Computed values

Within hybrid DFT (HSE06), Va_N^{×} in Mg2NSnY [P4/mmm] (30-atom cell) is found to have a density of states N(E) averaged over approximately E_F ± 0.4 eV of 0.160 states/eV per atom.
ClI7Sc3 [Cm] was studied in r2SCAN+rVV10, where its charge-current spin polarization P_j equals 100 %.
Within r2SCAN+rVV10 with HSE06 band edges, F on Te's site in Ag2Al2Te3S [C2] (site 2a at 0 0.7 0, in the growth that favours it most) is found to have an energy of formation for net charge +1 with the electron chemical potential at the VBM of 1.09 eV, an energy of formation for net charge 0 with the electron chemical potential at the VBM of 2.66 eV and an energy of formation for net charge -1 with the electron chemical potential at the VBM of 3.44 eV.
Va_Sb in ordered In0.75Al0.25Sb [I-42m] (in the growth that favours it most) was studied in r2SCAN+rVV10 with HSE06 band edges (remark: further charges may be stable), where its energy of formation for net charge +3 with the electron chemical potential at the VBM equals 2.43 eV, its energy of formation for net charge +2 with the electron chemical potential at the VBM equals 2.40 eV, its energy of formation for net charge +1 with the electron chemical potential at the VBM equals 1.93 eV, its energy of formation for net charge 0 with the electron chemical potential at the VBM equals 2.39 eV, its energy of formation for net charge -1 with the electron chemical potential at the VBM equals 2.82 eV and its energy of formation for net charge -2 with the electron chemical potential at the VBM equals 3.70 eV.